{"formula": "orthorhombic CaCu₂O₃", "sg": "Cmmm, No. 65", "xc": "r2SCAN meta-GGA", "average volume per atom [Å^3/atom]": 11.8}
{"formula": "rhombohedral LiSbTe₂", "sg": "R-3m, No. 166", "xc": "DFT-LDA", "average volume per atom [Å^3/atom]": 26.5}